Calculated properties

When NiGaF6 (space group R-3) is calculated with r²SCAN+U, the Pugh's ratio B/G is 0.96, the compressional wave velocity is 4.98 km/s, the shear wave velocity is 3.29 km/s, the vm is 3.60 km/s, the Debye temperature is 477 K and the glass limit of κ_lat is 1.3 W/m·K.
When InTlFr2F6 (space group Fm-3m) is calculated with DFT (r2SCAN), the 6s orbital population per Tl atom (occupied states) is 1.9, the centroid of the occupied Tl 6s PDOS (E_VBM = 0) is -2.00 eV, the 6p orbital population per Tl atom (occupied states) is 0.5, the centroid of the occupied Tl 6p PDOS (E_VBM = 0) is -3.85 eV, the 5s orbital population per In atom (occupied states) is 0.4 and the centroid of the occupied In 5s PDOS (E_VBM = 0) is -5.39 eV.
When Cr substituting for W (Cr_W) in MoWSe2S2 (space group P-6m2) (in the growth that favours it most) is calculated with r²SCAN+rVV10 with HSE06 band edges, the formation energy at the VBM for charge state 0 is 1.01 eV, the formation energy at the VBM for charge state -1 is 1.85 eV and the formation energy at the VBM for charge state -2 is 3.48 eV.
We ran DFT (r2SCAN) on Bi substituting for Sr in RaSrBr4 (space group R-3m) (1 in 4) and found that its total spin moment per cell is 0.998 μ_B and its highest spin magnetic moment among all atomic sites is 0.470 μ_B.
When a Cu-site vacancy (V_Cu) in Al2Cu2Te3Se (space group C2) (in the growth that favours it most) is calculated with r²SCAN+rVV10 with HSE06 band edges, the formation energy at the VBM for charge state 0 is 0.70 eV and the formation energy at the VBM for charge state -1 is 0.76 eV.
We ran PBEsol, with the gap widened to HSE06's on BeTe (space group F-43m) (carriers: electrons) and found that its ion-clamped dielectric constant (Eg increased to the HSE06 value) is 6.7 and its ε_static (Eg widened to the HSE06 value) is 7.8.
We ran DFT (r2SCAN) on BiPd2Mg6 (space group Immm) and found that its interband ε2 at 0.5 eV is 96, its interband ε2 at 0.75 eV is 68, its interband ε2 at 1 eV is 52, its interband ε2 at 1.25 eV is 40, its interband ε2 at 1.5 eV is 27 and its interband ε2 at 2 eV is 17.
We ran HSE06 + spin-orbit coupling on SnHgAg2TeSe3 (space group Cm) and found that its electron band mass is 0.07 m_e.
We ran r²SCAN+rVV10 on Zn2Ge2SbP3 (space group C2) and found that its ρ is 4.72 g/cc, its energy relative to the most stable decomposition products is 43 meV per atom and its E_coh is 3.29 eV/atom.
When ZrNF (space group P21/c) (temperature: 600, carriers: holes, doping: 19) is calculated with DFT (r2SCAN), the hole drift mobility along the second-best axis at T = 600 K from AMSET is 9 cm2/V·s, the fraction of hole scattering due to polar phonons in the pure crystal at 600 K is 94 %, the hole POP scattering rate at 600 K (undoped crystal) is 260.0 per ps, the hole drift mobility μ computed using AMSET at a carrier density of 10¹⁹ cm⁻³ and 600 K is 5 cm2/V·s, the p-type conductivity at p = 10¹⁹ cm⁻³ and 600 K (AMSET) is 8 S/cm and the maximum p-type power factor along the best axis at 600 K from AMSET is 22.2 μW/(cm K²).
We ran r²SCAN+U on Mn2WO4 (space group P21/c) and found that its ρ is 7.47 g/cc.
When K2GeAs2 (space group Ibam) is calculated with r²SCAN+rVV10, the electron band mass is 1.20 m_e.
When PbTh (space group Pm-3m) is calculated with hybrid DFT (HSE06) (remark: doubtful: it includes the strain energy of another functional's geometry), the enthalpy of formation is -0.30 eV/atom.
We ran DFT (r2SCAN) on delta-Ga3Ni5 and found that its Ni 3d PDOS at EF (states/eV/Ni atom) is 0.57, its Ga 4s PDOS at EF (states/eV/Ga atom) is 0.029 and its Ga 4p PDOS at EF (states/eV/Ga atom) is 0.24.
When Cu4Au3Si (space group P4/mmm) (at 9 GPa) is calculated with WC, the density of electronic states g(E) within roughly 0.2 eV on either side of the Fermi level is 0.296 states/eV per atom.
When a neutral Ir-site vacancy (V_Ir) in IrFe7 (space group P4/mmm) (Ir-rich) is calculated with DFT (r2SCAN), the energy of formation is 2.84 eV.
We ran DFT (r2SCAN) on Ag4IrMg5 (space group P4/mmm) and found that its elastic shear modulus is 34.5 GPa, its modulus of elasticity is 90.7 GPa, its Poisson ratio is 0.31, its ρ is 7.16 g/cc, its inverse volume compressibility is 79.6 GPa and its universal anisotropy index A^U is 3.5.
We ran DFT (r2SCAN) on an YbBr2(010) slab (space group Pnnm) (13.5 Å film) and found that its surface energy per unit area is 0.30 J m-2.
When stannite-type ZnCu2SiTe4 is calculated with Boltzmann equation in r²SCAN, the off-diagonal share of the lattice thermal conductivity at room temperature from r2SCAN Boltzmann transport is 1.37 %, the anisotropy factor κ_lat(max)/κ_lat(min) at room temperature from the BTE with the r2SCAN meta-GGA is 1.27, the lattice contribution to the thermal conductivity along the least conducting axis at room temperature, calculated by solving the BTE with the r²SCAN functional is 7.32 W/m·K, the mean ratio of phonon line width to phonon frequency at room temperature (DFT-BTE, r2SCAN) is 1.03 % and the directionally averaged lattice thermal conductivity κL at room temperature from the r2SCAN phonon BTE is 8.63 W/m·K.
When V4SnO12 (space group C2) is calculated with DFT (r2SCAN), the average net Bader charge per Sn atom is 2.68 e, the average net Bader charge per V atom is 2.30 e and the average net Bader charge per O atom is -0.99 e.
When a GaP/AlAs heterostructure on a (001) GaAs0.75P0.25 substrate is calculated with HSE06 + spin-orbit coupling, the CBM of AlAs relative to GaP is -0.0568 eV, the VBM of GaP relative to AlAs is 0.190 eV, the theoretical band gap Eg of GaP is 1.76 eV and the theoretical band gap Eg of AlAs is 1.89 eV.
We ran hybrid DFT (HSE06) on Ba4Po3S (space group Pm-3m) and found that its theoretical E_gap is 2.24 eV.
When PtY4Ge8 (space group Pmm2) is calculated with DFT (r2SCAN), the 4d orbital population per Y atom (occupied states) is 2.1, the band center ε_4d − EF of occupied Y states is -2.52 eV, the 5d orbital population per Pt atom (occupied states) is 8.9, the band center ε_5d − EF of occupied Pt states is -4.14 eV, the 4s orbital population per Ge atom (occupied states) is 1.4 and the band center ε_4s − EF of occupied Ge states is -8.42 eV.
We ran r²SCAN+D4 on MoSeS (space group P-6m2) and found that its ρ is 5.90 g/cc and its energy relative to the most stable decomposition products is 13 meV per atom.